{"compound": "orthorhombic Zn2GaO2N", "space_group": "Cmc2_1, no. 36", "method": "DD-RSH-CAM", "theoretical electronic band gap from the dielectric-dependent range-separated hybrid DD-RSH-CAM [eV]": 3.48}